Simulation summary

Formula; Space group; Functional; Remark; Formation energy from the elements [eV atom⁻¹]
Lu5GeS5; C2/m; DFT (r2SCAN); -; -2.1
PbBi2HfO6; R3; DFT (PBEsol); -; -1.8
CrVO3; P1; r2SCAN+U; -; -2.4
Zr4SiC2; Cmcm; rev-vdW-DF2; doubtful: it includes the strain energy of another functional's geometry; -0.9
CuTa2Te4; Pm; DFT (r2SCAN); -; -0.3
BaMg2Sb2; I4/mmm; DFT-LDA; doubtful: it includes the strain energy of another functional's geometry; -0.8
Ir6Zn3Al2Ga; Cmmm; DFT (r2SCAN); -; -0.6
ordered CdBr1.5Cl0.5; Pm; r2SCAN+rVV10; -; -1.1
Ca2YAgSe4; P2/m; DFT-LDA; -; -1.6
ordered GeS0.2Se0.4Te0.4; R3m; DFT (PBEsol); -; -0.2
Ba2Rh4InSn; P-3m1; DFT (r2SCAN); -; -0.5
Ti2Co; Cmcm; DFT (r2SCAN); -; -0.2